DFT results

HSE06 hybrid DFT gives Sb substituting for Ge (SbGe) in BaGeSi<sub>3</sub>O<sub>9</sub> (#188) a (-/+) thermodynamic transition level above the valence band edge of 4.50 eV and a (-/+) thermodynamic transition level below the conduction band edge of 1.50 eV. PBE0 predicts that an Al-site vacancy (VAl) in θ-Al<sub>2</sub>O<sub>3</sub> (remark: v_Al(-3) may not be converged) has a (3-/2-) thermodynamic transition level above the valence band edge of 2.80 eV. HSE06 hybrid DFT gives F on O's site in moganite (SiO2) (C2/c) (site 8f at 0.11 0.16 0.93) a (-/+) thermodynamic transition level above the valence band edge of 5.22 eV and a (-/+) thermodynamic transition level below the conduction band edge of 2.55 eV. r2SCAN with HSE06 band edges predicts that a S interstitial (S<sub>i</sub>) in Ca<sub>5</sub>SrS<sub>6</sub> (#12) has a (0/+) thermodynamic transition level above the valence band edge of 0.47 eV, a (0/+) thermodynamic transition level below the conduction band edge of 2.96 eV, a (2-/0) thermodynamic transition level above the valence band edge of 3.40 eV and a (2-/0) thermodynamic transition level below the conduction band edge of 0.02 eV. HSE06 hybrid DFT predicts that Sb substituting for Ge (SbGe) in Rb<sub>2</sub>GeS<sub>3</sub> (#12) has a (0/+) thermodynamic transition level above the valence band edge of 1.85 eV, a (0/+) thermodynamic transition level below the conduction band edge of 1.54 eV, a (-/0) thermodynamic transition level above the valence band edge of 1.91 eV and a (-/0) thermodynamic transition level below the conduction band edge of 1.49 eV. r2SCAN+rVV10 with HSE06 band edges gives a Mg interstitial (Mg<sub>i</sub>) in Mg<sub>2</sub>SrSb<sub>2</sub> (#164) (remark: further charges may be stable) a (+/2+) thermodynamic transition level above the valence band edge of 0.83 eV, a (+/2+) thermodynamic transition level below the conduction band edge of 0.67 eV, a (0/+) thermodynamic transition level above the valence band edge of 1.13 eV and a (0/+) thermodynamic transition level below the conduction band edge of 0.37 eV. r2SCAN with HSE06 band edges predicts that F on S's site in Sr(SCN)2 (C2/c) has a (0/+) thermodynamic transition level above the valence band edge of 1.02 eV, a (0/+) thermodynamic transition level below the conduction band edge of 3.99 eV, a (-/0) thermodynamic transition level above the valence band edge of 1.03 eV and a (-/0) thermodynamic transition level below the conduction band edge of 3.98 eV. HSE06 hybrid DFT gives a Zr interstitial (Zr<sub>i</sub>) in zircon-type ZrSiO<sub>4</sub> a (0/+) thermodynamic transition level above the valence band edge of 5.26 eV, a (0/+) thermodynamic transition level below the conduction band edge of 1.18 eV, a (-/0) thermodynamic transition level above the valence band edge of 5.94 eV and a (-/0) thermodynamic transition level below the conduction band edge of 0.51 eV. HSE06 hybrid DFT predicts that O substituting for Se (OSe) in cinnabar-type HgSe has a (2+/3+) thermodynamic transition level above the valence band edge of 0.02 eV and a (2+/3+) thermodynamic transition level below the conduction band edge of 1.40 eV. r2SCAN with HSE06 band edges gives P substituting for Si (PSi) in MgCu<sub>2</sub>SiSeS<sub>3</sub> (#8) a (3-/2-) thermodynamic transition level above the valence band edge of 2.65 eV and a (3-/2-) thermodynamic transition level below the conduction band edge of 0.04 eV. DD-RSH-CAM gives an O-site vacancy (VO) in Tm<sub>4</sub>O<sub>7</sub>BCl (#14) (site 4e at 0.08 0.62 0.59) (remark: further charges may be stable; 4f levels left out) a (+/2+) thermodynamic transition level above the valence band edge of 4.99 eV, a (+/2+) thermodynamic transition level below the conduction band edge of 3.08 eV, a (0/+) thermodynamic transition level above the valence band edge of 5.59 eV, a (0/+) thermodynamic transition level below the conduction band edge of 2.48 eV, a (-/0) thermodynamic transition level above the valence band edge of 6.89 eV and a (-/0) thermodynamic transition level below the conduction band edge of 1.19 eV. HSE06 hybrid DFT gives Al substituting for Zn (AlZn) in Zn<sub>2</sub>Ge<sub>2</sub>AsP<sub>3</sub> (#5) a (0/+) thermodynamic transition level above the valence band edge of 1.76 eV and a (0/+) thermodynamic transition level below the conduction band edge of 0.03 eV.